Calculated properties

IrTe₁₂V₅ in Cm | r2SCAN+rVV10 | magnetisation: 0.16 T | spin polarisation at Fermi level: 18 %
CuScS2 in C2/m | r2SCAN | energy of formation: -1.49 eV/atom
AsCuMg in P4/nmm | r2SCAN + spin-orbit coupling (remark: The undoped crystal's own electrons and holes change the coefficient by 10 μV/K or more up to 10¹⁹ per cm³ at 300 K, up to 10²⁰ at 600 K and up to 10²⁰ at 900 K, and the second set's often at heavier doping and lower temperature too. Those values hang on the gap, and on giving electrons and holes the same relaxation time. r2SCAN usually makes a gap too narrow. HSE06 gives these bands a gap of 0.16 eV) | undoped Seebeck coefficient (a, 300 K): 145 μV/K | undoped Seebeck coefficient (a, 600 K): 102 μV/K | undoped Seebeck coefficient (a, 900 K): 76 μV/K | undoped Seebeck coefficient (c, 300 K): -49 μV/K | undoped Seebeck coefficient (c, 600 K): -24 μV/K | undoped Seebeck coefficient (c, 900 K): -29 μV/K
F₃In in Pnma | r2SCAN | electron density of states mass: 0.40 m_e | effective density of conduction states at 300 K: 6.2e+18 per cm³ | distance to the next conduction band: 2.99 eV | hole mass: 4.8 m_e | hole density of states mass: 18 m_e | effective density of valence states at 300 K: 1.9e+21 per cm³
C₁₂H₁₂EuNaO₁₂ in C222₁ | r2SCAN+rVV10 | site moments (Eu): 5.95 μB
ordered Mg₀.₂₅Zn₀.₇₅O in Cm, mobile holes (h⁺) | HSE06 + spin-orbit coupling | Seebeck coefficient at 600 K (doping 1e+18 per cm³): 766 μV/K | Seebeck coefficient at 600 K (doping 1e+19 per cm³): 568 μV/K | Seebeck coefficient at 600 K (doping 1e+20 per cm³): 372 μV/K | Seebeck coefficient at 600 K (doping 1e+21 per cm³): 189 μV/K
glassy ZnO–SnO₂–Ga₂O₃ (76.7 mol% ZnO, 19.7 mol% SnO₂, 3.6 mol% Ga₂O₃) | r2SCAN (remark: a learned potential made the glass) | static dielectric constant: 13.272
GeIn₃Pt₄Y₂ in P4̄m2 | r2SCAN | width of hyperbolic range: 0.00 eV | mean interband ε2 from 800 to 2500 nm: 41